Calculated properties

Calculations on monoclinic C₈H₁₀N₂ (space group #14) with r²SCAN+rVV10 yield an isochoric heat capacity (50 K) of 38 J/(mol K), an isochoric heat capacity (100 K) of 74 J/(mol K), an isochoric heat capacity (200 K) of 122 J/(mol K), an isochoric heat capacity (298 K) of 168 J/(mol K), an isochoric heat capacity (600 K) of 286 J/(mol K) and an isochoric heat capacity (1000 K) of 374 J/(mol K).

Calculations on orthorhombic Nd₃Si₂O₈Cl (space group #62) with r²SCAN yield an isochoric heat capacity (50 K) of 45 J/(mol K), an isochoric heat capacity (100 K) of 118 J/(mol K), an isochoric heat capacity (200 K) of 207 J/(mol K), an isochoric heat capacity (298 K) of 255 J/(mol K), an isochoric heat capacity (600 K) of 316 J/(mol K) and an isochoric heat capacity (1000 K) of 336 J/(mol K).